Computed values

crystal  space group  functional  result
GeMn2MoN  P4/mmm  r²SCAN  main component Vzz of the EFG tensor at N -2.49 ×10²¹ V/m²; electric field gradient asymmetry η at the nitrogen nucleus 0.00; N quadrupolar coupling constant CQ (absolute value) 1.23 MHz; max. NQR freq. (N) 0.923 MHz
Ba2OSe  P4/nmm  r2SCAN+rVV10  main component Vzz of the EFG tensor at O -1.10 ×10²¹ V/m²; electric field gradient asymmetry η at the oxygen nucleus 0.00; O quadrupolar coupling constant CQ (absolute value) 0.680 MHz; max. NQR freq. (O) 0.204 MHz; main component Vzz of the EFG tensor at Se -2.30 ×10²¹ V/m²; electric field gradient asymmetry η at the selenium nucleus 0.00
CGeZr3  Cmcm  r²SCAN  main component Vzz of the EFG tensor at Ge -2.71 ×10²¹ V/m²; electric field gradient asymmetry η at the germanium nucleus 0.31; Ge quadrupolar coupling constant CQ (absolute value) 12.9 MHz; max. NQR freq. (Ge) 2.13 MHz; main component Vzz of the EFG tensor at C -0.33 ×10²¹ V/m²; electric field gradient asymmetry η at the carbon nucleus 0.45
AuCCa2Ir  P4/mmm  r²SCAN  main component Vzz of the EFG tensor at Ca -5.29 ×10²¹ V/m²; electric field gradient asymmetry η at the calcium nucleus 0.38; Ca quadrupolar coupling constant CQ (absolute value) 5.22 MHz; max. NQR freq. (Ca) 1.10 MHz; main component Vzz of the EFG tensor at C -5.53 ×10²¹ V/m²; electric field gradient asymmetry η at the carbon nucleus 0.00
ordered TiTa2.5Nb2.5  C2/m  r²SCAN  main component Vzz of the EFG tensor at Ti 0.41 ×10²¹ V/m²; electric field gradient asymmetry η at the titanium nucleus 0.37; Ti quadrupolar coupling constant CQ (absolute value) 2.46 MHz; max. NQR freq. (Ti) 0.519 MHz
wolframite InTaO4  P2/c  r²SCAN  main component Vzz of the EFG tensor at In 3.66 ×10²¹ V/m²; electric field gradient asymmetry η at the indium nucleus 0.44; In quadrupolar coupling constant CQ (absolute value) 68.3 MHz; max. NQR freq. (In) 11.2 MHz; main component Vzz of the EFG tensor at Ta 11.1 ×10²¹ V/m²; electric field gradient asymmetry η at the tantalum nucleus 0.68
Hf3NbZn12  P4/mmm  r²SCAN  main component Vzz of the EFG tensor at Nb -2.93 ×10²¹ V/m²; electric field gradient asymmetry η at the niobium nucleus 0.00; Nb quadrupolar coupling constant CQ (absolute value) 22.7 MHz; max. NQR freq. (Nb) 3.78 MHz
ZrFeCoP2  I-4m2  r²SCAN  main component Vzz of the EFG tensor at Zr -4.13 ×10²¹ V/m²; electric field gradient asymmetry η at the zirconium nucleus 0.00; Zr quadrupolar coupling constant CQ (absolute value) 17.6 MHz; max. NQR freq. (Zr) 5.27 MHz; main component Vzz of the EFG tensor at Fe 1.82 ×10²¹ V/m²; electric field gradient asymmetry η at the iron nucleus 0.00
AuInTb  P-62m  r²SCAN  main component Vzz of the EFG tensor at In -6.47 ×10²¹ V/m²; electric field gradient asymmetry η at the indium nucleus 0.42; In quadrupolar coupling constant CQ (absolute value) 121 MHz; max. NQR freq. (In) 19.8 MHz
Cu2NiSe4Sn  C2  r²SCAN  main component Vzz of the EFG tensor at Cu -1.40 ×10²¹ V/m²; electric field gradient asymmetry η at the copper nucleus 0.42; Cu quadrupolar coupling constant CQ (absolute value) 7.45 MHz; max. NQR freq. (Cu) 3.84 MHz; main component Vzz of the EFG tensor at Ni 5.85 ×10²¹ V/m²; electric field gradient asymmetry η at the nickel nucleus 0.43
Co4TaTi3  R-3m  r²SCAN  main component Vzz of the EFG tensor at Ta -0.92 ×10²¹ V/m²; electric field gradient asymmetry η at the tantalum nucleus 0.00; Ta quadrupolar coupling constant CQ (absolute value) 70.4 MHz; max. NQR freq. (Ta) 15.1 MHz
B2O10Rb2Si3  Fdd2  r²SCAN  main component Vzz of the EFG tensor at Rb 2.34 ×10²¹ V/m²; electric field gradient asymmetry η at the rubidium nucleus 0.77; Rb quadrupolar coupling constant CQ (absolute value) 7.55 MHz; max. NQR freq. (Rb) 4.13 MHz; main component Vzz of the EFG tensor at B -0.114 ×10²¹ V/m²; electric field gradient asymmetry η at the boron nucleus 0.55